| Compound | Symmetry | Method | Result |
|---|---|---|---|
| B5N4Sb | #44 | PBEsol | conventional cell volume (20 atoms) 157.8 Å³ |
| Sn3Ag2SiAs6 | #1 | HISS | conventional cell volume (12 atoms) 307.9 Å³ |
| Mg4Zn7O11 | Cc | r2SCAN | conventional cell volume 1040 Å³; number of formula units Z 4 |
| AlBP2 | P-4m2 | LDA | conventional cell volume (Z = 1) 61.55 Å³ |
| InBiBa2Se5 | #36 | revTPSS | conventional cell volume 1099 Å³; number of formula units Z 4; volume per atom 30.52 Å³ |
| MnCa2SbO6 | #11 | r²SCAN+U | conventional cell volume (20 atoms) 235.6 Å³ |
| InRh4Hf3 | #166 | r2SCAN | conventional cell volume (hexagonal axes, 24 atoms) 410.9 Å³ |
| B1-MoN | Fm-3m | HSE06 | conventional cell volume 78.75 Å³; number of formula units Z 4 |